DFT results

With r²SCAN, we obtain for YScN2 in R-3m an Y 4d orbital occupancy per atom of 1.5, a normalized first moment of the occupied Y 4d projected density of states about the VBM of -2.36 eV, a Sc 3d orbital occupancy per atom of 1.3, a normalized first moment of the occupied Sc 3d projected density of states about the VBM of -2.16 eV, a N 2p orbital occupancy per atom of 4.2 and a normalized first moment of the occupied N 2p projected density of states about the VBM of -2.13 eV. With r2SCAN+rVV10, we obtain for the (001) facet of Cu2SO4 in Fddd (outermost layer CuO2, subsurface S) a tensile surface stress τ averaged over in-plane directions of 0.8 N/m. With r²SCAN, we obtain for Sc3Ru2Cd in P4/mmm a ħω_p (intraband, unscreened) of 5.28 eV, a smallest eigenvalue of the unscreened plasma frequency tensor of 5.11 eV, a lowest plasmon energy ħω_pl of 11.97 eV, a total solar absorptance of an opaque surface of 44 %, a fraction of daylight transmitted by a 10-nm-thick film of 32 % and a bandwidth of hyperbolic dispersion of 0.00 eV. Calculations on FePd5Pt6 in Immm with r²SCAN yield a modulus of the Fe atomic spin moment with SO coupling of 3.55 μB, a modulus of the Pd atomic spin moment with SO coupling of 0.25 μB, a modulus of the Pt atomic spin moment with SO coupling of 0.29 μB and a net spin magnetisation including spin-orbit coupling of 6.33 μB per formula unit. With r2SCAN+rVV10, we obtain for BiSbS3 in Pnma a one-dimensional r.m.s. amplitude of vibration of bismuth atoms at 0 K of 0.039 angstrom, a one-dimensional r.m.s. amplitude of vibration of antimony atoms at 0 K of 0.044 angstrom and a one-dimensional r.m.s. amplitude of vibration of sulfur atoms at 0 K of 0.057 angstrom. With r²SCAN, we obtain for Y3Au3Sb4 in I-43d a V_zz(Y) of 2.64 ×10²¹ V/m², an EFG asymmetry parameter η at the Y site of 0.00, a V_zz(Sb) of -23.3 ×10²¹ V/m², an EFG asymmetry parameter η at the Sb site of 0.00, a Sb NQCC (absolute value) of 306 MHz and a highest NQR transition frequency for Sb of 91.7 MHz. With HSE06 + spin-orbit coupling, we obtain for the interface of Si1−xGex (x = 0.9375) with Si1−xGex (x = 0.625), strained to Si0.25Ge0.75 (001) a conduction band step from Si0.0625Ge0.9375 to Si0.375Ge0.625 of -0.183 eV, a valence band step from Si0.375Ge0.625 to Si0.0625Ge0.9375 of 0.273 eV, a calculated E_g(Si0.0625Ge0.9375) of 0.778 eV and a calculated E_g(Si0.375Ge0.625) of 0.869 eV. Calculations on MgZn6Ga2 in Immm with r²SCAN yield an electronic density of states at the Fermi level N(E_F) of 0.30 per eV per atom. Calculations on MgSc2Te4 in R-3m with BEEF-vdW (remark: without LO-TO splitting) yield a highest phonon wavenumber at q = 0 (without LO–TO splitting) of 248 cm-1. Calculations on La2Rh5Sb2 in P4/mmm with r²SCAN yield a ħω_p (intraband, unscreened) of 3.25 eV, a lowest plasmon energy ħω_pl of 12.01 eV, a Q_LSP (−ε′/ε″) at 633 nm of 0.18, a total solar absorptance of an opaque surface of 41 %, a fraction of daylight transmitted by a 10-nm-thick film of 28 % and a bandwidth of hyperbolic dispersion of 0.00 eV. With r²SCAN, we obtain for LaZrGe3 in P63/mmc a L* value of 76, a redness (a*) of 1, a color parameter b* of 0.00 and a chroma (C*_ab) of 1. Calculations on a Co-on-Cu substitution (Co(Cu)) (6-fold site) in CaCu4P2 in R-3m (site fraction 1/16) with BEEF-vdW (remark: doubtful: it includes the strain energy of another functional's geometry) yield an energy of substitution of 0.33 eV. With r²SCAN, we obtain for Nb3CSb in Cmcm a C11 of 247 GPa, a C12 of 115 GPa, a C13 of 134 GPa, a C22 of 192 GPa, a C23 of 164 GPa and a C33 of 356 GPa. Calculations on CsAuSeS in Pmc21 (2 + 2 superlattice) with MS1 yield a calculated VBM–CBM gap of 1.45 eV. With r²SCAN, we obtain for Y4NiIr3 in Pmmm (remark: metallic, and in good metals electrons carry most of the heat) a B/G ratio of 2.74, a longitudinal sound velocity of 4.23 km/s, a sound velocity v_T (shear mode) of 2.09 km/s, a v_m of 2.35 km/s, a θ_D of 259 K and a minimum lattice thermal conductivity of 0.64 W m⁻¹ K⁻¹. Calculations on a Si-on-Ga substitution (Si(Ga)) in Ga4TiO8 in C2/m (Wyckoff position 4i (0.46, 0, 0.29), at the chemical potential limit that most favours the defect) with r2SCAN with HSE06 band edges (remark: further charges may be stable) yield a formation energy E_f of the defect with charge +1 for a Fermi level at the top of the valence band of -3.27 eV and a formation energy E_f of the defect with charge 0 for a Fermi level at the top of the valence band of 0.22 eV. Calculations on Ti2Nb2C3 in C2/m with r²SCAN yield a resistivity temperature coefficient α at 300 K of 0.46 % per K, a ρ(77 K) of 2.3 μΩ cm, a ρ_wire (8 nm, 300 K, best of three axes) of 34 μΩ cm, an electronic mean free path λ at T = 300 K weighted by contribution to the current of 7.7 nm, a Drude relaxation time at 300 K of 17 fs and an electronic part of the thermal conductivity at 300 K derived from the electrical resistivity via the W–F law of 26 W m⁻¹ K⁻¹. With r²SCAN, we obtain for La2Y2In in R-3m a real part of the dielectric constant at a wavelength of 633 nm of -6.9 and an imaginary part of the dielectric function at 633 nm of 28. With HSE, we obtain for a pair made of Al at a substitutional site and As at a substitutional site (Al(Ge)–As(Ge)) in Ge a pairing energy (> 0 is attractive) for Al(Ge)⁻ + As(Ge)⁺ → (Al(Ge)-As(Ge))⁰ of 0.60 eV. With r2SCAN+rVV10, we obtain for AgSn2TeSe2 in Cmc21 a ⟨V_Bader⟩(Ag) of 23.6 Å³, a ⟨V_Bader⟩(Sn) of 25.3 Å³, a ⟨V_Bader⟩(Te) of 34.8 Å³ and a ⟨V_Bader⟩(Se) of 30.3 Å³. With r²SCAN, we obtain for Sc4ZrCu in P4/mmm a real part of the dielectric constant at a wavelength of 633 nm of -5.3 and an imaginary part of the dielectric function at 633 nm of 12. Calculations on CrWO4 in Cmmm with r2SCAN+U yield a modulus of the Cr atomic spin moment with SO coupling of 2.47 μB, a modulus of the W atomic spin moment with SO coupling of 0.48 μB and a net spin magnetisation including spin-orbit coupling of 3.98 μB per formula unit. With r²SCAN, we obtain for ThFe2Ge2 in I4/mmm an electronic density of states at the Fermi level N(E_F) of 0.36 per eV per atom. With GGA-PBEsol, we obtain for a La-on-Y substitution (La(Y)) (20-fold site) in YCuAl2 in C2/m (site fraction 1/9) a mean density of states in a window of roughly ±0.4 eV centred on E_F of 0.543 states/eV per atom. With r2SCAN with HSE06 band edges, we obtain for a Li-on-Ca substitution (Li(Ca)) in Ca9CdO10 in C2/m (Wyckoff position 2a at (0, 0, 0), chemical potentials most favourable to the defect) (remark: further charges may be stable) a defect formation energy E^f for a mid-gap Fermi level of -0.01 eV. Calculations on a Cr3Si/GaAs(001) Schottky junction with r2SCAN with HSE06 band edges (remark: this method failed a lab check: a barrier's change between two contacts on one III–V crystal; this method failed a lab check: a barrier's change between two nitrides or other such compounds on Si or Ge) yield a φ_Bn of 0.519 eV and a φ_Bp of 0.707 eV. With r²SCAN, we obtain for Hf4SiC2 in Cmcm a mean Bader charge on hafnium atoms of 1.58 e, a mean Bader charge on silicon atoms of -1.86 e and a mean Bader charge on carbon atoms of -2.22 e. With r²SCAN, we obtain for YCrFeSi2 in I-4m2 a logarithmic volume derivative of the magnetic moment of 0.95 and a bulk modulus B of 129 GPa. With r²SCAN, we obtain for YCu6O8Cl in Fm-3m an average volume per atom of 12.1 Å3/atom. With r2SCAN shifted to the HSE06 gap, we obtain for paulmooreite (Pb2As2O5) a direct-transition absorption onset at α = 1 × 10⁴ cm⁻¹ of 4.05 eV, a calculated offset of the absorption onset above the band gap of 0.17 eV, a direct-transition absorption onset at α = 10 × 10⁴ cm⁻¹ of 4.36 eV, an α at 589 nm (direct transitions only) of 0.00 per μm and a theoretical maximum power conversion efficiency of a 0.5 μm thick solar cell from direct absorption of 0.0 %. With r²SCAN, we obtain for CoFeAlS4 in P4122 a hole effective mass in the ab plane of 5.9 mₑ and a hole effective mass along the c axis of 9.3 mₑ. Calculations on Ca6PtAg in Amm2 with PET-OMat-S (machine-learned potential) yield an average volume per atom of 32.5 Å3/atom.